orthorhombic BaGe₂O₅ (Cmce, No. 64), temperature: 600, bands: hse06, doping: 19 by Boltzmann transport at a constant relaxation time (r2SCAN's bands fitted to HSE06's, with spin-orbit coupling) -> S (p = 10¹⁹ cm⁻³, T = 600 K, constant τ) 535 μV/K, hole inertial (conductivity) effective mass at 600 K for p = 10¹⁹ cm⁻³ 3.18 mₑ, Nv*K* (p-type, 10¹⁹ cm⁻³, 600 K) 1.0, maximum p-type power factor at 600 K (τ = 10 fs) 17.2 μW/(cm K²), maximum p-type power factor along the best axis at 600 K (τ = 10 fs) 40.0 μW/(cm K²), p-type power factor anisotropy at 600 K (best-axis peak over worst-axis value at the same doping) 209.7